formula & symmetry & method & remark & result \\
\hline
Ta4CoAl3 & Cm & PBEsol & - & volume of the conventional unit cell 253.0 Å³; number of atoms in the cell 16 \\
trigonal WVS4 & P-3m1 & PBE+D3(BJ) & - & volume of the conventional unit cell 203.7 Å³; number of atoms in the cell 12 \\
demicheleite-(I) (BiSI) & - & PBEsol & - & volume of the conventional unit cell (12 atoms) 359.2 Å³; volume per atom 29.93 Å³ \\
InAuTi & #194 & HSE06 & - & volume of the conventional unit cell 110.4 Å³; number of atoms in the cell 6 \\
Sn$_7$Li$_5$ & #107 & PBE & - & volume of the conventional unit cell (Z = 2) 547.4 Å³ \\
CdMg$_2$O$_3$ & #71 & r²SCAN+D3(BJ) & - & volume of the conventional unit cell (Z = 2) 126.7 Å³ \\
NaICl6 & R-3 & PBEsol+SOC & - & volume of the conventional unit cell (hexagonal axes) 663.0 Å³; number of formula units Z 3 \\
rock-salt CdTe & - & r²SCAN & - & volume of the conventional unit cell 225.0 Å³; number of atoms in the cell 8; volume per atom 28.13 Å³ \\
Sr2Mg2Au2SiGe3 & C2 & PBEsol & - & volume of the conventional unit cell (20 atoms) 418.3 Å³ \\
rutile-type SiO$_2$ & - & SevenNet-0 (machine-learned potential) & - & volume of the conventional unit cell (6 atoms) 48.21 Å³; volume per atom 8.034 Å³ \\
PdFe & #166 & MACE-MPA-0 (machine-learned potential) & - & volume of the conventional unit cell (hexagonal axes) 84.51 Å³; number of formula units Z 3 \\
RuLaBa$_2$O$_6$ & #148 & MACE-MPA-0 (machine-learned potential) & - & volume of the conventional unit cell (hexagonal axes) 483.6 Å³; number of formula units Z 3 \\
BiSb5Se6Te3 & Cm & rVV10 & - & volume of the conventional unit cell (Z = 2) 911.3 Å³; volume per atom 30.38 Å³ \\
InPtLa$_3$ & #12 & r²SCAN & - & volume of the conventional unit cell (Z = 4) 647.2 Å³; volume per atom 32.36 Å³ \\
Pd$_8$Cr & #139 & MACE-MPA-0 (machine-learned potential) & not the ground state & volume of the conventional unit cell 274.6 Å³; number of formula units Z 2 \\
CsLi3Cl4 & Cmmm & PBEsol & - & volume of the conventional unit cell 364.5 Å³; number of formula units Z 2; volume per atom 22.78 Å³ \\
Mg$_2$SrO$_3$ & #71 & LDA & - & volume of the conventional unit cell (12 atoms) 141.0 Å³ \\
ordered ZnAl$_{0.75}$Ga$_{0.25}$PO & #1 & r²SCAN & - & volume of the conventional unit cell (16 atoms) 248.9 Å³ \\
cubic ZrOS & - & r²SCAN & - & volume of the conventional unit cell (12 atoms) 187.4 Å³ \\
Ca$_2$GeSe$_4$ & #62 & r²SCAN & - & volume of the conventional unit cell 814.2 Å³; number of formula units Z 4 \\
Ga2O3 & P-3m1 & r²SCAN & - & volume of the conventional unit cell (5 atoms) 53.12 Å³ \\
Ag$_2$Sc$_2$Ba$_2$SeS$_5$ & #8 & MACE-MPA-0 (machine-learned potential) & - & volume of the conventional unit cell 577.1 Å³; number of formula units Z 2; volume per atom 24.04 Å³ \\
InGa2N3 & P63mc & PET-OMat-S (machine-learned potential) & - & volume of the conventional unit cell 158.0 Å³; number of atoms in the cell 12 \\
ordered In$_{0.5}$Sc$_{0.5}$N & #160 & LDA & - & volume of the conventional unit cell (hexagonal axes, 12 atoms) 174.1 Å³; volume per atom 14.51 Å³ \\
KNi$_4$P$_3$O$_{12}$ & #58 & r²SCAN+U & - & volume of the conventional unit cell (Z = 4) 948.8 Å³ \\
Zr$_4$SSe$_7$ & #156 & BEEF-vdW & - & volume of the conventional unit cell 330.7 Å³; number of formula units Z 1 \\
ordered BaSrSi$_{0.75}$Ge$_{0.25}$ & #215 & PBEsol & - & volume of the conventional unit cell 464.4 Å³; number of atoms in the cell 12 \\
PtFe & #221 & SevenNet-l3i5 (machine-learned potential) & not the ground state & volume of the conventional unit cell (Z = 1) 28.77 Å³; volume per atom 14.38 Å³ \\
cubic HgTe & #216 & SG4 & - & volume of the conventional unit cell (8 atoms) 276.5 Å³ \\
Na2S2O7 & P-1 & r²SCAN & - & volume of the conventional unit cell 279.0 Å³; number of formula units Z 2 \\
Zn$_2$Mg$_3$S$_3$Se$_2$ & #8 & r²SCAN & - & volume of the conventional unit cell 453.7 Å³; number of formula units Z 2 \\
TbSb$_3$S$_6$ & #11 & r²SCAN+rVV10 & - & volume of the conventional unit cell 488.6 Å³; number of atoms in the cell 20 \\